We ran r²SCAN with the RPA's correction on a neutral platinum vacancy in tetragonal HfPt5Si in P4/mmm, tetragonal and found that its platinum vacancy energy E_vac with the random-phase approximation (RPA) correction is 2.08 eV.